Calculated properties

## C10H18MnN4O10 (space group C2/m)
r2SCAN+U+rVV10 results
Mn-site Vzz: -0.97 ×10²¹ V/m²
EFG asymmetry (Mn): 0.50
magnitude of the Mn quadrupole coupling constant: 7.75 MHz
highest zero-field quadrupole resonance frequency of the Mn nuclei: 2.23 MHz

## InSbO₃ (space group R3m), at 1.5 GPa
SG4 results
calculated E_gap: 2.92 eV

## AgInGa₄Te₈ (silver indium gallium telluride) (space group C2)
HSE06 + spin-orbit coupling results
Seebeck coefficient S of the undoped material in its most conductive direction at 600 K: -394 uV/K
Seebeck coefficient S of the undoped material in its most conductive direction at 900 K: -298 uV/K
thermopower S at 600 K (undoped, direction of second-highest electrical conductivity): -384 uV/K
thermopower S at 900 K (undoped, direction of second-highest electrical conductivity): -296 uV/K
S (undoped, third-best conducting axis, 600 K): -328 uV/K
S (undoped, third-best conducting axis, 900 K): -222 uV/K

## RbBaPdF6 (space group Imma)
r²SCAN results
magnetic moment per atom: 0.00 μB/atom

## Ba2Y(BO3)2Cl (space group P21/m)
r²SCAN results
Y-site Vzz: 1.65 ×10²¹ V/m²
EFG asymmetry (Y): 0.48
Cl-site Vzz: -1.36 ×10²¹ V/m²
EFG asymmetry (Cl): 0.75
magnitude of the Cl quadrupole coupling constant: 2.69 MHz
highest zero-field quadrupole resonance frequency of the Cl nuclei: 1.47 MHz

## intermetallic HoPtIn (space group P6̄2m)
r²SCAN results
imaginary part of the interband dielectric function at 0.5 eV: 36
imaginary part of the interband dielectric function at 0.75 eV: 25
imaginary part of the interband dielectric function at 1 eV: 23
imaginary part of the interband dielectric function at 1.25 eV: 19
imaginary part of the interband dielectric function at 1.5 eV: 19
imaginary part of the interband dielectric function at 2 eV: 18

## intermetallic Au₂Ga₂Sn (space group P6₃/mmc), (0001)-oriented surface, 12.8-Å-thick slab
OFR2 results
surface energy per unit area: 0.85 J m-2

## Ca2AgSi (space group R3m)
r2SCAN+rVV10 results
elastic tensor component C11: 84.5 GPa
elastic tensor component C12: 20.9 GPa
elastic tensor component C13: 15.3 GPa
elastic tensor component C33: 30.0 GPa
elastic tensor component C44: 8.7 GPa
elastic tensor component C14: 2.3 GPa

## VFeCoGe (vanadium iron cobalt germanide) (space group F4̄3m)
r²SCAN results
shear modulus μ: 94.5 GPa
elastic modulus: 247 GPa
Poisson's ratio (μ): 0.31
ρ: 8.49 g/cm3
modulus of hydrostatic compression: 216 GPa
universal elastic anisotropy index: 0.91

## Na₂Zn₃F₈ (sodium zinc fluoride) (space group C2/m), (110)-oriented surface
r²SCAN results
surface energy per unit area: 0.51 J m-2

## intermetallic V₅Zn₂Al (space group I4/mmm)
PET-MAD-S 1.6 (machine-learned potential) results
mean atomic volume: 13.5 A^3/atom

## melt-quenched amorphous Hf₁₄.₂Sc₁₂.₈Zr₈.₅O₆₄.₅
r2SCAN with HSE06's shift results
remark: a learned potential made the glass
calculated optical band gap (Tauc): 5.211 eV
refractive index at 633 nm: 2.150

## Ca₆Bi₃As (calcium bismuth arsenide) (space group P2₁/c)
r2SCAN+rVV10 shifted to the HSE06 gap results
calculated onset–gap separation (E_onset − E_gap): 0.24 eV
direct absorption onset at α = 10 μm⁻¹: 1.79 eV
coefficient of direct absorption for 589 nm light: 23 per μm
ideal PCE at 0.5 μm absorber thickness (direct transitions only): 26.0 %

## lanthanum cuprate (La₂CuO₄) (space group Cmce), (110)-oriented surface, top layer a half-occupied layer of Cu, then La
r²SCAN results
magnetic moment within the atomic spheres of the uppermost Cu atoms: 0.12 Bohr magnetons

## Tl4As2O7 (space group P-3m1), (0001) surface
r2SCAN+rVV10 results
surface IP: 5.83 eV

## HfRuPtSi2 (space group I-4m2)
HISS+SOC results
calculated E_gap: 0.00 eV

## intermetallic Y₃Ni₂Ag₃ (space group P6̄2m), -1% isotropic strain within the (0001) plane
r²SCAN results
strain component in the direction normal to (0001): 1.170 %

## Sr₆CaSn(BO₃)₆ (space group R3̄), 300 K
r²SCAN results
lattice contribution to the thermal conductivity along a within one grain of size 100 nm: 1.3 W/mK
lattice thermal conductivity along the b axis within a single 100 nm grain: 1.3 W/mK
lattice thermal conductivity along the c axis within a single 100 nm grain: 1.6 W/mK

## La2AlCrO6 (space group C2/m)
r2SCAN+U results
average phonon frequency of the La atoms: 133 cm⁻¹
average phonon frequency of the Al atoms: 419 cm⁻¹
average phonon frequency of the Cr atoms: 338 cm⁻¹
average phonon frequency of the O atoms: 421 cm⁻¹

## B₂AsP (space group P4̄m2), 600 K
r²SCAN results
lattice contribution to the thermal conductivity along a within one grain of size 100 nm: 59 W/mK
lattice thermal conductivity along the b axis within a single 100 nm grain: 59 W/mK
lattice thermal conductivity along the c axis within a single 100 nm grain: 36 W/mK

## intermetallic YPt₂ZnGa₂ (space group P3̄m1)
r²SCAN results
electronic DOS at the Fermi energy: 0.38 per eV per atom

## FrCu3O2 (space group P-3m1)
r²SCAN results
dNN(Cu–O): 1.83 Å
dNN(Fr–O): 3.45 Å

## In₃SiN (space group Cmcm)
PBEsol results
DOS near EF (about ±0.2 eV): 0.394 states/eV per atom

## Sc2TiNi3 (space group Immm)
r²SCAN results
resistivity–mean free path product along the worst axis: 45.9 ×10⁻¹⁶ Ω m²

## CSb₇ (space group C2/m)
r2SCAN+rVV10 results
heat of formation: 0.12 eV atom⁻¹

## Ca₂CrSbO₆ (space group C2/m)
PBEsol results
wavenumber of the lowest-lying optical phonon at the Brillouin zone centre (negative if imaginary): 95.59 cm⁻¹

## monazite-type calcium sulfate
r²SCAN results
magnetic moment per atom: 0.00 μB/atom

## Cs2FeCuH6 (space group P-3m1)
r²SCAN results
dNN(Fe–H): 1.63 Å
dNN(Cu–H): 1.86 Å
dNN(Cs–H): 3.16 Å

## Cr₄NiGaC₂ (chromium nickel gallium carbide) (space group P6̄m2), uniaxial strain ∥ [112̄0]: -0.75%
PET-OMat-S (machine-learned potential) results
mean atomic volume: 10.7 A^3/atom

## koechlinite (Bi₂MoO₆)
r²SCAN results
powder SHG coefficient: 7.09 pm/V
max. d_SHG (all polarizations parallel): 8.73 pm/V
Miller's rule coefficient Δ: 0.063 pm/V

## CrGe2F6 (space group C2/c)
r2SCAN+U+rVV10 results
number of electrons in occupied 2p states per F atom: 5.6
occupied F 2p band center relative to the valence band maximum: -6.07 eV

## AgGa₂AsSe₂ (space group I4̄m2), substitutional fluorine impurity at the selenium site, optimal growth conditions for forming the defect
r2SCAN+rVV10 with HSE06 band edges results
formation energy with the Fermi level at midgap: 1.62 eV